Calculated properties

Ag2NiF6 (P42/mnm) / hybrid DFT (HSE06) / computed band gap Eg: 0.29 eV
zinc tantalate (Imm2), for T = 300 K / DFT (r2SCAN) / cubic force at classical thermal amplitudes (% of harmonic): 14 / four-phonon percentage of the total scattering rate of heat-carrying phonons: 10 / percentage contribution of tunneling to thermal conductivity: 11
LaRhS3 (Pnma), (100) surface, ending in half a plane of S over La / DFT (r2SCAN) / computed Eg,surf: 0.71 eV
SiP2O7 (P63/m) / HSE06+BSE / binding energy of the lowest Q = 0 exciton: 1.014 eV / n at 589 nm including e–h interaction: 1.634
La2Au3Al4Ge (P-4m2) / DFT (r2SCAN) / magnitude of the Ge quadrupole coupling constant: 59.4 MHz / highest nuclear quadrupole resonance frequency of germanium: 9.90 MHz
U3Co2Ge7 (Cmmm) / DFT (r2SCAN) / volume: 18.2 Å³ per atom
double perovskite Cs2NaErCl6, Ho on Na's site, in the growth that favours it most / r2SCAN+rVV10 with HSE06 band edges / formation energy in the +2 charge state with the Fermi level at the valence band maximum: -8.66 eV / formation energy in the +1 charge state with the Fermi level at the valence band maximum: -3.70 eV / formation energy in the 0 charge state with the Fermi level at the valence band maximum: 2.03 eV / formation energy in the -1 charge state with the Fermi level at the valence band maximum: 8.27 eV / formation energy in the -2 charge state with the Fermi level at the valence band maximum: 15.26 eV / formation energy in the -3 charge state with the Fermi level at the valence band maximum: 22.61 eV
NaLi2AcAs2 (P-3m1) / hybrid DFT (HSE06) / computed Eg (direct): 1.75 eV / computed Eg^SOC: 1.21 eV / computed direct gap Eg,dir with spin-orbit coupling included: 1.64 eV
amorphous Ti-Al-Ge-O (cation ratio Ti:Al:Ge = 56:30:14) / DFT (r2SCAN) (remark: a learned potential made the glass) / static dielectric constant ε0: 20.015
MgCd4S5 (R3m), -2.4% biaxial strain in the (11-20) plane / hybrid DFT (HSE06) / lowest zone-center optical phonon frequency (negative if imaginary): 30.08 cm-1
Ag2MgSnTe4 (I-4), temperature: 300, bands: hse06, carriers: holes, doping: 19 / strained cells' levels (r2SCAN, without spin-orbit coupling) / deformation potential E_def of the valence band: 1.9 eV
Al2Se2IBr (Cm) / r2SCAN+rVV10 / electron effective mass for density of states calculations: 1.8 mₑ / effective density of states in the conduction band at 300 K: 6e+19 cm⁻³ / gap to the next-higher conduction band: 0.52 eV / hole effective mass mp*: 0.85 mₑ / m*_DOS,h: 3.2 mₑ / Nv at 300 K: 1.4e+20 cm⁻³
Ag6Zn2Ga3 (R-3m) / DFT (r2SCAN) / unscreened Drude plasma frequency ħω_p: 7.77 eV / minimum Drude plasma frequency over polarization directions: 7.41 eV / lowest plasmon frequency: 9.94 eV / negative of the ratio of the real to the imaginary part of the permittivity at 633 nm: 2.1 / αs (opaque sample): 14 % / visible light transmittance of a 10 nm film: 24 %
8H-zinc(II) sulfide / DFT (r2SCAN) / largest longitudinal piezoelectric stress constant: 0.16 C/m2 / largest longitudinal piezoelectric charge coefficient: 1.6 pC/N / highest piezoelectric d constant for shear deformation: 2.7 pC/N / magnitude of the hydrostatic piezoelectric coefficient dh: 0.1 pC/N / effective g33 along the optimum direction: 21.0 mV m/N / maximum thickness-mode electromechanical coupling coefficient k_t²: 0.2 %
MgZn3S4 (I-42m), point defect Gd_Zn, 4d position, fractional coordinates 0, 0.5, 0.25 / r2SCAN with HSE06 band edges (remark: 4f levels left out) / (+/0) donor level above the valence band: 3.44 eV / (+/0) donor level below the conduction band: 0.17 eV / (0/-) acceptor level above the valence band: 3.50 eV / (0/-) acceptor level below the conduction band: 0.11 eV
anti-CdI2-type ditantalum carbide / HSE06+SOC / undoped Seebeck coefficient α at 300 K (scattering rate ∝ DOS): -35 μV K⁻¹ / undoped Seebeck coefficient α at 600 K (scattering rate ∝ DOS): -52 μV K⁻¹ / undoped Seebeck coefficient α at 900 K (scattering rate ∝ DOS): -57 μV K⁻¹
Sc2SiSe (R-3m) / DFT (r2SCAN) / electronic density of states near the Fermi level (within about 0.2 eV): 0.186 states/eV per atom / ⟨vF⟩: 5.525 10⁵ m/s
SnW2O8 (P2/c) / r2SCAN shifted to the HSE06 gap / refractive index in the long-wavelength limit: 2.14 / ε_inf: 4.58 / refractive index at a wavelength of 589 nm: 2.20 / birefringence Δn at long wavelengths: 0.055 / refractive-index anisotropy at 589 nm: 0.059 / Abbe coefficient: 27
Heusler LuPd2In (Fm-3m), (100) surface, ending in half a plane of Pd over LuIn / DFT (r2SCAN) / mean tensile surface stress (τ11 + τ22)/2: 1.1 N/m
Tb2MgPd2 (P4/mbm) / DFT (r2SCAN) / G: 27.1 GPa / elastic modulus (E): 73.3 GPa / Poisson's ratio: 0.35 / volumetric mass density: 8.30 g/cc / bulk modulus B: 81.3 GPa / universal anisotropy index (5G_V/GR + KV/KR − 6): 0.53
ScCo2RuB (P4/mmm) / DFT (r2SCAN) / interband part of Im ε(ω) at a photon energy of 3 eV: 22 / interband part of Im ε(ω) at a photon energy of 5 eV: 10
Bi2Sb3As3O12 (P-1) / DFT (r2SCAN) / volumetric mass density: 5.81 g/cc / ΔE vs. competing phases: 30 meV/atom / E_coh: 4.08 eV/atom
ferrous molybdate (P-1) / hybrid DFT (HSE06) / computed band gap Eg: 1.89 eV
RbBaScSi3O9 (P21/c) / DFT (r2SCAN) / magnitude of the Ba quadrupole coupling constant: 99.7 MHz / highest nuclear quadrupole resonance frequency of barium: 51.1 MHz / electric field gradient Vzz at Sc: -1.11 ×10²¹ V/m² / quadrupole asymmetry parameter for scandium: 0.16 / magnitude of the Sc quadrupole coupling constant: 5.89 MHz / highest nuclear quadrupole resonance frequency of scandium: 1.26 MHz
Ru6Rh4CuNi (P3m1) / r2SCAN+rVV10 / electronic density of states near the Fermi level (within about 0.4 eV): 1.095 states/eV per atom
SrGaPO (P3m1) / MACE-MPA-0 (machine-learned potential) / incompressibility: 56 GPa
BiAuIn4Se8 (R3m) / r2SCAN+rVV10 / electric field gradient Vzz at Bi: -6.68 ×10²¹ V/m² / quadrupole asymmetry parameter for bismuth: 0.00 / magnitude of the Bi quadrupole coupling constant: 68.2 MHz / highest nuclear quadrupole resonance frequency of bismuth: 11.4 MHz
Sc3PdPt2 (P4/mmm) / DFT (r2SCAN) / per-atom electron population of the occupied Sc(3d) states: 1.8 / occupied Sc 3d band center relative to the Fermi level: -2.90 eV / per-atom electron population of the occupied Pd(4d) states: 9.3 / occupied Pd 4d band center relative to the Fermi level: -3.60 eV / per-atom electron population of the occupied Pt(5d) states: 9.0 / occupied Pt 5d band center relative to the Fermi level: -3.90 eV
aluminum orthovanadate (C2/m) / DFT (r2SCAN) / volume: 10.6 Å³ per atom
HfSnO4 (I-4m2) / r2SCAN+D3(BJ) / static dielectric constant: 10.0
KLiMgS2 (I-4m2) / DFT (r2SCAN) / ∂Eg/∂p: 137 meV/GPa / computed ∂Eg/∂(ln V): -3.82 eV / bulk modulus B: 27.8 GPa
MnPd2Ga (Fm-3m) / hybrid DFT (HSE06) (remark: without LO-TO splitting) / highest optical phonon frequency at Γ: 212 cm-1